r2SCAN+D4 predicts that Br7 Nb1 Sc6 Te7 (space group C2, #5) has a volume of the unit cell (84 atoms) of 2640 Å³.

r²SCAN gives Ga4 P3 Sb1 (space group Cm, #8) a unit cell volume of 355.1 Å³ and a number of formula units Z of 2.

r2SCAN+SOC predicts that Pt8 Zr1 (space group I4/mmm, #139) has a conventional cell volume (Z = 2) of 282.7 Å³.

LDA predicts that KLaS2 (space group P63/mmc) has a unit cell volume of 218.0 Å³ and a number of formula units Z of 2.

r2SCAN+rVV10 gives S4 Sn3 (space group C2/m, #12) a volume of the unit cell (Z = 2) of 339.2 Å³.

r2SCAN+D3(BJ)-ATM gives Hf2 Se4 Ta1 Te2 (space group P3m1, #156) a cell volume V of 234.9 Å³, a number of formula units Z of 1 and a volume per atom of 26.10 Å³.

r2SCAN+U gives Mn11 O21 Ta4 (space group P3̄c1, #165) a volume of the conventional unit cell (72 atoms) of 849.6 Å³.

GGA-PBE gives Ac1 Te1 (space group Fm3̄m, #225) a cell volume V (Z = 4) of 299.9 Å³ and a volume per atom of 37.49 Å³.

HSE predicts that La1 N1 Ni2 Sb1 (space group Cmcm, #63) has a unit cell volume of 321.4 Å³ and a number of atoms in the cell of 20.

HSE gives VCrNi8 (space group P4/m) a conventional cell volume (Z = 1) of 105.8 Å³ and a volume per atom of 10.58 Å³.

AM05 predicts that Li1 O2 Ta1 (space group P6₃/mmc, #194) has a unit cell volume of 75.27 Å³ and a number of formula units Z of 2.

GGA-PBEsol gives LaSc2S4I (space group P4/mmm) a cell volume V of 238.2 Å³ and a number of formula units Z of 1.

GGA-PBE predicts that A15 Ta₃Si (space group Pm3̄n, #223) has a unit cell volume of 134.7 Å³, a number of atoms in the cell of 8 and a volume per atom of 16.84 Å³.

GGA-PBE gives F6 Na1 Y1 Zn1 (space group R3, #146) a unit cell volume (hexagonal axes, 27 atoms) of 418.5 Å³.

GGA-PBEsol predicts that As2 Ga1 K2 Na1 (space group Ibam, #72) has a unit cell volume (Z = 4) of 654.5 Å³.

optB88-vdW predicts that SnPtS4 (space group P-4m2) has a conventional cell volume (Z = 4) of 534.4 Å³.